{"formula": "Al2Au4Ti3", "sg": "No. 164", "xc": "r²SCAN", "N(EF) with SOC [per eV per atom]": 0.41}
{"formula": "CuPt6Ti5", "sg": "No. 71", "xc": "r²SCAN", "N(EF) with SOC [per eV per atom]": 0.55, "cohesive energy including spin-orbit coupling [eV/atom]": 5.73}
{"formula": "MnWP", "sg": "No. 11", "xc": "r²SCAN", "N(EF) with SOC [per eV per atom]": 0.60, "cohesive energy including spin-orbit coupling [eV/atom]": 5.01}
{"formula": "IrCa2Si3", "sg": "No. 69", "xc": "r²SCAN", "N(EF) with SOC [per eV per atom]": 0.46, "cohesive energy including spin-orbit coupling [eV/atom]": 4.75}
{"formula": "PtRu3Y4", "sg": "No. 123", "xc": "r²SCAN", "N(EF) with SOC [per eV per atom]": 0.47, "cohesive energy including spin-orbit coupling [eV/atom]": 5.53}
{"formula": "Te2Se", "sg": "No. 164", "xc": "r2SCAN+rVV10", "N(EF) with SOC [per eV per atom]": 0.33}
{"formula": "Bi2Zn2Sr", "sg": "No. 139", "xc": "r2SCAN+rVV10", "N(EF) with SOC [per eV per atom]": 0.21}
{"formula": "AlPtTeO6", "sg": "No. 102", "xc": "r²SCAN", "N(EF) with SOC [per eV per atom]": 0.27}
{"formula": "PbBa4SbO8", "sg": "No. 65", "xc": "r²SCAN", "N(EF) with SOC [per eV per atom]": 0.19}
{"formula": "SnPtPr", "sg": "No. 62", "xc": "r²SCAN", "N(EF) with SOC [per eV per atom]": 0.55}
{"formula": "Sn2Ag8Mg", "sg": "No. 71", "xc": "r²SCAN", "N(EF) with SOC [per eV per atom]": 0.31}
{"formula": "CaLa2Au3", "sg": "Cmmm", "xc": "r²SCAN", "N(EF) with SOC [per eV per atom]": 0.70}
{"formula": "LaNiRhSn2", "sg": "P4/nmm", "xc": "r²SCAN", "N(EF) with SOC [per eV per atom]": 0.68}
{"formula": "fcc protactinium", "xc": "r²SCAN", "N(EF) with SOC [per eV per atom]": 1.54}
{"formula": "Sc5Pt4Si6", "sg": "Immm", "xc": "r²SCAN", "N(EF) with SOC [per eV per atom]": 0.27, "cohesive energy including spin-orbit coupling [eV/atom]": 5.71}
{"formula": "BiFe6O26P6", "sg": "No. 6", "xc": "r2SCAN+U", "N(EF) with SOC [per eV per atom]": 0.17}